Calculated properties

| crystal | space group | theory | result |
|---|---|---|---|
| Mg<sub>2</sub>PtSr | Cmcm | r2SCAN | vibrational contribution to the entropy at 50 K 21.6 J/(mol K); vibrational contribution to the entropy at 100 K 58.4 J/(mol K); vibrational contribution to the entropy at 200 K 114.0 J/(mol K); vibrational contribution to the entropy at 298 K 150.8 J/(mol K); vibrational contribution to the entropy at 600 K 218.4 J/(mol K); vibrational contribution to the entropy at 1000 K 269.2 J/(mol K) |
| AgPSr | P6<sub>3</sub>/mmc | r2SCAN | molar heat capacity at constant volume at 50 K 29.7 J/(mol K); molar heat capacity at constant volume at 100 K 53.1 J/(mol K); molar heat capacity at constant volume at 200 K 67.5 J/(mol K); molar heat capacity at constant volume at 298 K 71.4 J/(mol K); molar heat capacity at constant volume at 600 K 73.8 J/(mol K); molar heat capacity at constant volume at 1000 K 74.4 J/(mol K) |